{"compound": "bismuthinite (Bi2S3)", "space_group": "Pnma", "method": "vdW-DF3-opt2", "unit-cell volume [Å³]": 497.0, "number of formula units Z": 4}
{"compound": "B2 NiGa", "space_group": "Pm-3m", "method": "DFT (PBEsol)", "cell volume (Z = 1) [Å³]": 23.72}
{"compound": "alpha-Sr3(PO4)2", "space_group": "R-3m", "method": "DFT (PBEsol)", "volume of the unit cell (hexagonal axes, Z = 3) [Å³]": 491.8}
{"compound": "spinel Ni3O4", "method": "MACE-MPA-0 (machine-learned potential)", "unit cell volume [Å³]": 555.6, "number of formula units Z": 8, "volume per atom [Å³]": 9.921}
{"compound": "Ca3Y2Hf7In2Te5", "space_group": "I4/mmm", "method": "DFT (PBEsol)", "volume of the unit cell [Å³]": 1918, "number of atoms in the cell": 76}
{"compound": "FeB-type HfSi", "space_group": "Pnma", "method": "DFT (r2SCAN)", "cell volume (Z = 4) [Å³]": 135.4}
{"compound": "Pu-Pt-Hg compound PuPtHg", "space_group": "Cmcm", "method": "DFT (r2SCAN)", "unit-cell volume (Z = 4) [Å³]": 276.8, "volume per atom [Å³]": 23.07}
{"compound": "magnesium cadmium mercury sulfide Mg4CdHgS6", "space_group": "P2/m", "method": "optB88-vdW", "unit-cell volume [Å³]": 230.8, "number of atoms in the cell": 12}